First-principles data

With r2SCAN+rVV10, we obtain for rhombohedral RbNdS2 (rubidium neodymium sulfide) [R-3m] (calculated at 300 K) a single-grain lattice thermal conductivity κl (a axis, 100 nm grain) of 3.3 W m⁻¹ K⁻¹, a lattice thermal conductivity along the b axis within a single 100 nm grain of 3.3 W m⁻¹ K⁻¹ and a grain-interior phonon thermal conductivity parallel to c at 100 nm grain size of 1.7 W m⁻¹ K⁻¹.
Calculations on hexagonal Sc-Ni-Ru-Ga compound Sc3Ni2RuGa3 [P-62m] with DFT (r2SCAN) yield an imaginary part of the interband dielectric function at 3 eV of 16 and an imaginary part of the interband dielectric function at 5 eV of 7.8.
With r2SCAN+rVV10, we obtain for MnSbSe2I [C2/m] a valence band DOS mass of 2.4 m₀, a valence band effective density of states Nv at room temperature of 9.2e+19 per cm³ and a spacing between the uppermost valence band and the next one of like spin of 0.02 eV.
Calculations on Mg4In3Sn [Pmma] with DFT (r2SCAN) yield a free-carrier plasma energy without interband screening of 7.19 eV, a smallest eigenvalue of the unscreened plasma frequency tensor of 6.53 eV, a lowest plasmon frequency of 11.82 eV, a localized surface plasmon resonance quality factor −ε1/ε2 at 633 nm of 1.2, a percentage of solar radiation absorbed by an opaque slab of 15 % and a VLT (10 nm film) of 14 %.
Calculations on tetragonal CuMn2InSe4 (copper manganese indium selenide) [I-42m] with DFT (LDA) yield a largest on-site spin moment of 4.383 μB.
Calculations on cubic K3AuO(110)/SiC(110) (F-43m) with r2SCAN+rVV10 with HSE06 band edges yield a valence band lineup (K3AuO measured from SiC) of -0.65 eV and a conduction band lineup (K3AuO measured from SiC) of -1.47 eV.
With DFT (r2SCAN), we obtain for Sc6AuGa5 [Cmmm] a resistivity–mean free path product along the worst axis of 28.9 ×10⁻¹⁶ Ω m².
With r2SCAN+rVV10 with HSE06 band edges, we obtain for a film of hexagonal Ti5Si3(10-10) on monoclinic ScNbO4(110) (remark: this method failed a lab check: a barrier's change between two metals on one substrate) a ΦBn of 0.602 eV and a ΦBp of 4.53 eV.
With r2SCAN+rVV10, we obtain for C10H4F2 [P21/c] a mean atoms-in-molecules (AIM) basin volume for C of 11.1 Å3, a mean atoms-in-molecules (AIM) basin volume for H of 5.6 Å3 and a mean atoms-in-molecules (AIM) basin volume for F of 15.9 Å3.
Calculations on orthorhombic magnesium tin nitride (calculated at 600 K) with DFT (r2SCAN) yield a cubic anharmonic force as a percentage of the harmonic force at classical thermal displacements of 22, a % of heat-carrying phonon scattering from 4ph processes of 6 and a percentage contribution of tunneling to thermal conductivity of 1.
Calculations on FeVSbO6 [P42nm] (at 600 K) with r2SCAN+U yield a lattice thermal conductivity along the a axis of 6.3 W m⁻¹ K⁻¹, a lattice thermal conductivity κl in the b direction of 6.3 W m⁻¹ K⁻¹ and a lattice thermal conductivity along the c axis of 7.2 W m⁻¹ K⁻¹.
Calculations on CaPb3 [Pm-3m] with DFT (r2SCAN) yield a bulk modulus K of 43 GPa.
Calculations on SrVI4 [C2/m] with r2SCAN+U+rVV10 yield a formation energy relative to the convex hull of 49 meV/atom, a ρ of 4.65 g cm⁻³ and a DFT+SOC formation energy of -1.291 eV atom⁻¹.
With DFT (r2SCAN), we obtain for tetragonal Sc-Co-Ag compound Sc4CoAg3 [P4/mmm] a near-Fermi-level density of states (DOS, window half-width ≈ 0.2 eV) of 0.670 states/eV per atom, an electron spin polarization in an energy window around EF of 4.58 % and a largest on-site spin moment of 1.436 μB.
Calculations on hexagonal La-Zr-Pd-Al compound LaZrPd4Al2 [P-6m2] with DFT (r2SCAN) yield a bulk modulus K of 116 GPa.
With G0W0 from r2SCAN, we obtain for hexagonal nickel monophosphide [P63/mmc] an electron inelastic mean free path λ at 5 eV in the G0W0 approximation of 2.8 nm.
Calculations on YPt5 [Cm] with PET-OMat-S (machine-learned potential) yield a formation enthalpy of -0.62 eV atom⁻¹.
With r2SCAN shifted to the HSE06 gap, we obtain for olivine-type lithium zinc chloride a n (E ∥ a, λ = 589 nm) of 1.72, a refractive index nb at 589 nm of 1.73 and a c-axis refractive index at 589 nm of 1.75.
With DFT (r2SCAN), we obtain for Mg5RhPd4 [P4/mmm] a volume-normalised absorption cross-section of a small spherical particle in water over 400–700 nm of 27 μm²/μm³ and a volume-normalised absorption cross-section of a small spherical particle in water over 700–1350 nm of 4.1 μm²/μm³.
Calculations on PtCuGa [P3m1] with DFT (r2SCAN) yield an average partial charge on platinum by Bader partitioning of -0.79 e, an average partial charge on copper by Bader partitioning of 0.19 e and an average partial charge on gallium by Bader partitioning of 0.60 e.
Calculations on orthorhombic Sr-Ca-Ga-Al compound SrCaGaAl [Amm2] with DFT (r2SCAN) yield a reflectivity (450 nm) of 40 %, a reflectivity (550 nm) of 48 %, a reflectivity (633 nm) of 45 % and a reflectivity (650 nm) of 47 %.
Calculations on tetragonal InGaAs2(100) [zincblende (110)]/tetragonal CuAlTe2(110) with r2SCAN+rVV10 (remark: not checked against measurements) yield a valence band lineup (InGaAs2 measured from CuAlTe2) of -0.21 eV and a conduction band lineup (InGaAs2 measured from CuAlTe2) of -1.53 eV.
Calculations on rhombohedral Y-Zr-Fe compound Y2ZrFe9 [R-3m] with DFT (r2SCAN) yield an Y 4d PDOS at EF (states/eV/Y atom) of 0.33, a Zr 4d PDOS at EF (states/eV/Zr atom) of 0.52 and a Fe 3d PDOS at EF (states/eV/Fe atom) of 0.53.
Calculations on cubic Lu-Hf-Rh-Ir compound LuHfRhIr [F-43m] with DFT (LDA) yield a shear modulus of 36 GPa and an elastic modulus of 103 GPa.